DFT results

Task: estimate the r2SCAN result for Ca2O6ScTa (P21/m).
Answer: 1D u_rms(Ca) at 0 K 0.049 Å, 1D u_rms(Sc) at 0 K 0.040 Å, 1D u_rms(Ta) at 0 K 0.027 Å and 1D u_rms(O) at 0 K 0.057 Å

Q: What does HSE06 give for the Ca_Al–Cu_i complex in α-aluminum oxide (remark: Ca_Al–Cu_i(+3) may not be converged; another spin is within 0.1 eV)?
A: The net magnetic moment of the defect with charge +3 is 1 Bohr magnetons.

Task: estimate the r2SCAN with HSE06 band edges result for a Sn_Sb center in AgNiS3Sb (P212121).
Answer: unpaired-spin count for q = 0 1 and unpaired-spin count for q = -1 0.00

Q: What does r2SCAN give for CoCuNi2Pd4 (P4mm) (+1% biaxial strain in the (001) plane) (remark: doubtful: the k-mesh, or the interpolation on it, may be too coarse)?
A: The magnetic moment is 0.61 μ_B/atom.

Task: estimate the r2SCAN result for ordered Hf0.5Zr0.5O2 (Cmmm).
Answer: Hf 5d orbital occupancy per atom 1.6, occupied Hf 5d band center relative to the valence band maximum -3.29 eV, Zr 4d orbital occupancy per atom 1.7, occupied Zr 4d band center relative to the valence band maximum -3.29 eV, O 2p orbital occupancy per atom 4.9 and occupied O 2p band center relative to the valence band maximum -2.28 eV

Task: estimate the r2SCAN result for O7Rh2Zr2 (Fd-3m).
Answer: ⟨V_Bader⟩(Rh) 12.8 Å^3, ⟨V_Bader⟩(Zr) 9.9 Å^3 and ⟨V_Bader⟩(O) 10.7 Å^3

Q: What does r2SCAN+rVV10 give for C12H10CuN2O6 (Cc)?
A: The ⟨V_Bader⟩(N) is 12.2 Å^3, the ⟨V_Bader⟩(H) is 4.6 Å^3, the ⟨V_Bader⟩(Cu) is 10.5 Å^3, the ⟨V_Bader⟩(C) is 8.7 Å^3 and the ⟨V_Bader⟩(O) is 16.2 Å^3.

Q: What does PBE0 give for Ba2Cu3O4Cl2 (I4/mmm)?
A: The magnetic moment is 0.09 μ_B/atom.

Task: estimate the r2SCAN with spin–orbit coupling result for CB electrons in AsGe2P3Zn2 (C2).
Answer: absolute Seebeck coefficient S(T = 900 K) at doping level N = 1e+18 cm⁻³ -704 uV/K, absolute Seebeck coefficient S(T = 900 K) at doping level N = 1e+19 cm⁻³ -508 uV/K, absolute Seebeck coefficient S(T = 900 K) at doping level N = 1e+20 cm⁻³ -314 uV/K and absolute Seebeck coefficient S(T = 900 K) at doping level N = 1e+21 cm⁻³ -144 uV/K

Task: estimate the LDA result for Ge2La6SSe3 (C2) (remark: doubtful: it includes the strain energy of another functional's geometry).
Answer: excess enthalpy over a mechanical mixture of Immm La3GeSe2 and Immm La3GeS2 2.641 meV atom⁻¹

Q: What does r2SCAN give for Ba2TeS4 (P21/m)?
A: The length of lattice vector a is 7.231 Å, the b-axis length is 6.677 Å and the cell parameter along the c axis is 9.053 Å.

Q: What does r2SCAN give for GaGd2O7Sb (Imma)?
A: The Ga 4p orbital occupancy per atom is 0.7, the occupied Ga 4p band center relative to the valence band maximum is -3.44 eV, the Sb 5s orbital occupancy per atom is 0.7, the occupied Sb 5s band center relative to the valence band maximum is -8.26 eV, the Sb 5p orbital occupancy per atom is 1.1 and the occupied Sb 5p band center relative to the valence band maximum is -5.04 eV.

Task: estimate the r2SCAN+rVV10 result for ordered Sr0.5Ca0.5As (P-62m) (at 600 K).
Answer: force from third-order IFCs as % of that from second-order IFCs at classical thermal displacements 29, percent of heat-carrying phonon scattering due to four-phonon processes 8 and percent of lattice heat conduction due to interband phonon tunneling 9

Q: What does r2SCAN with HSE06 band edges give for a Be_Ge center in AsBe2Ge2P3 (C2) (in the growth that favours it most) (remark: further charges may be stable)?
A: The formation energy at the VBM for charge state 0 is 1.98 eV, the formation energy at the VBM for charge state -1 is 2.02 eV and the formation energy at the VBM for charge state -2 is 2.16 eV.

Task: estimate the PBEsol result for Al8Ga (I4/mmm).
Answer: minimum optical phonon frequency ω_min at the Γ point (imaginary modes negative) 104.5 cm^-1

Q: What does r2SCAN+rVV10 give for Ba2Bi5Rh3 (Ibam)?
A: The Bi 6p orbital occupancy per atom is 3.5 and the occupied Bi 6p band centre relative to EF is -3.18 eV.

Q: What does r2SCAN give for GaPdRu2Sc4 (R-3m)?
A: The resistivity × MFP, worst axis is 21.0 ×10⁻¹⁶ Ω m².

Task: estimate the HSE06 result for weberite-type F7InNa2Ni (Pnma).
Answer: calculated smallest direct band-gap energy Eg,dir 5.39 eV

Q: What does r2SCAN+U give for 8H hexagonal perovskite Ba2CrO6Ta?
A: The magnetic moment is 0.00 μ_B/atom.

Task: estimate the r2SCAN result for AgBa2Ni2 (Immm).
Answer: Drude plasma frequency 2.92 eV, RMS Fermi velocity 4.11 ×10⁵ m/s, resistivity–mean free path product (ρλ) 26.3 ×10⁻¹⁶ Ω m², smallest intraband plasma frequency 1.71 eV, ωp,max 3.50 eV and ρλ product along the best axis 20.1 ×10⁻¹⁶ Ω m²

Q: What does r2SCAN with spin–orbit coupling give for holes in In2GeTe4 (I-42m) (remark: The undoped crystal's own electrons and holes change the coefficient by 10 μV/K or more up to 10¹⁹ per cm³ at 300 K, up to 10²⁰ at 600 K and up to 10²⁰ at 900 K, and the second set's often at heavier doping and lower temperature too. Those values, of which some even have their sign reversed, hang on the gap, and on giving electrons and holes the same relaxation time. r2SCAN usually makes a gap too narrow. HSE06 gives these bands a gap of 0.29 eV)?
A: The absolute Seebeck coefficient S(T = 900 K) at doping level N = 1e+18 cm⁻³ is -36 uV/K, the absolute Seebeck coefficient S(T = 900 K) at doping level N = 1e+19 cm⁻³ is -26 uV/K, the absolute Seebeck coefficient S(T = 900 K) at doping level N = 1e+20 cm⁻³ is 70 uV/K and the absolute Seebeck coefficient S(T = 900 K) at doping level N = 1e+21 cm⁻³ is 93 uV/K.

Task: estimate the r2SCAN result for NiPt6Ru (C2/m).
Answer: Ni 3d orbital occupancy per atom 8.7, occupied Ni 3d band centre relative to EF -2.12 eV, Ru 4d orbital occupancy per atom 7.1, occupied Ru 4d band centre relative to EF -2.99 eV, Pt 5d orbital occupancy per atom 8.9 and occupied Pt 5d band centre relative to EF -3.60 eV

Task: estimate the r2SCAN result for RuSn4Zn (I4/mcm).
Answer: reflectance at a wavelength of 450 nm 59 %, reflectance at a wavelength of 550 nm 60 %, reflectance at a wavelength of 633 nm 59 % and reflectance at a wavelength of 650 nm 58 %

Task: estimate the r2SCAN result for the Sr_Zr–F_i complex in monoclinic zirconium dioxide (P21/c) (remark: Sr_Zr–F_i(0) can rearrange into a lower defect; the host may rearrange around Sr_Zr–F_i(0); Sr_Zr–F_i(-1) can rearrange into a lower defect; the host may rearrange around Sr_Zr–F_i(-1); Sr_Zr–F_i can rearrange into a lower defect).
Answer: E(0/-) - E_VBM 0.14 eV